Task: estimate the r²SCAN result for Cs2O [Pnnm].
Answer: total magnetic moment per formula unit 0.00 μB

Task: estimate the r2SCAN+rVV10 result for Ba₃PbO₅ [P4/ncc].
Answer: total magnetic moment per formula unit 0.00 μB

Task: estimate the rev-vdW-DF2 result for Cu₂IBr [P4̄m2].
Answer: net magnetic moment 0.00 μB/formula unit

Q: What does r²SCAN give for LiSrAsO₄ [I4̄]?
A: The net magnetic moment is 0.00 μB/formula unit.

Q: What does r²SCAN give for WCuSi₂ [P2₁/m]?
A: The net magnetic moment is 0.00 μB/formula unit.

Task: estimate the optB86b-vdW result for VCrS₄ [P6̄m2].
Answer: total magnetic moment 0.76 μB per formula unit

Task: estimate the r²SCAN result for Ce6B2C3Br3 [P2/m].
Answer: total magnetic moment 0.00 μB per formula unit

Q: What does r²SCAN give for (HF)(NF₃) [Cmc2₁]?
A: The magnetic moment is 0.00 μB/formula unit.

Q: What does HSE give for Na₃GeTaSi₃O₁₂ [Cc]?
A: The magnetic moment is 0.00 μB/formula unit.

Q: What does DFT-LDA give for CdRhCo₂C [P4/mmm] (remark: another spin order may be lower)?
A: The total magnetic moment is 0.98 μB/formula unit.

Q: What does r²SCAN give for Fe₂SiSe₄ [P4̄2m]?
A: The total spin moment is 0.00 μB per formula unit.

Q: What does r²SCAN give for MgSi₅ [Cmcm]?
A: The net moment is 0.00 μB/formula unit.